With r²SCAN, we obtain for Hf2WC3 (I4/mmm) (remark: doubtful: it includes the strain energy of another functional's geometry) a formation energy per atom of -0.70 eV atom⁻¹. With PET-OMAD-S (machine-learned potential), we obtain for ordered TiSi0.5Ge0.5 (C2/m) a G_VRH of 54.60 GPa and an E_Hill of 142.5 GPa.